Compound, Symmetry, System, Functional, Remark, Result
ZrSnCl6, R-3, -, r2SCAN+rVV10, -, E above hull 17 meV/atom; cohesive energy of the solid 3.96 eV/atom; theoretical density 3.25 g/cm3; E_form (SOC) -1.787 eV/atom
Fe3Br8, C2/m, -, r2SCAN+U+rVV10, -, E above hull 45 meV/atom; theoretical density 4.10 g/cm3
Cs3Sr2PaTe6, C2/m, -, r2SCAN+rVV10, -, E above hull 0.0 meV/atom; cohesive energy of the solid 3.88 eV/atom; theoretical density 5.14 g/cm3; E_form (SOC) -1.543 eV/atom
Ra2MgB6O12, R-3, -, r2SCAN meta-GGA, -, hole effective mass in the ab plane 2.5 mₑ; hole effective mass along the c axis 32 mₑ
MgSn2Se4, C2/m, -, r2SCAN+rVV10, without LO-TO splitting, highest-frequency Γ mode without LO–TO splitting 221 cm^-1
SrPd3CuB, P6/mmm, "V_B[0] defect, pure-element reservoirs, 36-atom supercell", SevenNet-0 (machine-learned potential), -, formation enthalpy 0.82 eV
Rh4Zn3Sn, P4/mmm, -, r2SCAN meta-GGA, -, number of 5p electrons per tin atom in filled states 2.8; occupied Sn 5p band centre relative to EF -4.39 eV
BaGa2Al2Se7, Pmn21, -, r2SCAN meta-GGA, -, cell volume per atom 26.7 Å3/atom